Mo2V2S3Te5 [P3m1], neutral Mo vacancy (site 1 of 2), 36-atom cell | PBEsol+DMFT | largest lasting moment of a d shell in the paramagnet: 0.836 μB | largest instantaneous moment of a d shell: 2.056 μB
NaCuHfSe₃ [Pnma, #62] | r²SCAN shifted to the HSE06 gap | theoretical onset above band gap: 0.19 eV | onset of direct absorption at 10 per μm: 2.71 eV | direct absorption at 589 nm: 2.1 per μm | efficiency of an ideal solar cell 0.5 μm thick by direct absorption: 18.9 %
PbBiO2F [P21/m], (100) surface, 12.3 Å film | r²SCAN | surface ionization energy: 5.53 eV
Rb₃CeY₂Te₆ [C2/m, #12] | r²SCAN+rVV10 | electrons per atom (filled shells, Te 5s): 1.7 | band centre from the valence band top (filled shells, Te 5s): -10.55 eV | electrons per atom (filled shells, Te 5p): 4.8 | band centre from the valence band top (filled shells, Te 5p): -2.18 eV